{"formula": "magnesium cadmium zinc telluride (MgCd₂ZnTe₄)", "sg": "I4̄, #82", "xc": "r2SCAN and r2SCAN+rVV10", "remark": "signs depend on the cell's orientation", "electronic contribution to the Pockels coefficient r63 [pm/V]": 3.57, "electronic contribution to the Pockels coefficient r41 [pm/V]": 3.61, "electronic contribution to the Pockels coefficient r51 [pm/V]": 0.11, "electronic contribution to the Pockels coefficient r13 [pm/V]": 0.11}
{"formula": "Ca2PdBi2", "sg": "C2/m", "xc": "r2SCAN+rVV10", "R(450 nm) [%]": 38, "R(550 nm) [%]": 37, "R(633 nm) [%]": 39, "R(650 nm) [%]": 41}
{"formula": "magnesium zinc oxide (MgZn₂O₃)", "sg": "Imm2, #44", "xc": "r2SCAN meta-GGA", "stiffness coefficient c11 [GPa]": 224, "stiffness coefficient c12 [GPa]": 75.9, "stiffness coefficient c13 [GPa]": 127, "stiffness coefficient c22 [GPa]": 220, "stiffness coefficient c23 [GPa]": 127, "stiffness coefficient c33 [GPa]": 166}
{"formula": "Ba₅Bi₆TeCl₃₀", "sg": "C2, #5", "xc": "HSEsol", "formation energy per atom [eV atom⁻¹]": -1.55}
{"formula": "Sr-Y-Ni-In compound SrYNi₂In₄", "sg": "Amm2, #38", "xc": "r2SCAN meta-GGA", "V/N [Å3/atom]": 21.8}
{"formula": "molybdenum ruthenium telluride (Mo₂RuTe₄)", "sg": "P1̄, #2", "case": "(010) facet, 13.9 Å film", "xc": "HSE06 hybrid DFT", "computed E_gap [eV]": 0.73}
{"formula": "CaCdAsF", "sg": "P4/nmm, #129", "xc": "r2SCAN+rVV10", "bulk modulus B_0 [GPa]": 62}
{"formula": "Ni-Pd-Pt compound Ni₅PdPt₆", "sg": "Cmmm, #65", "xc": "r2SCAN + spin-orbit coupling", "μ₀M_spin [T]": 0.52}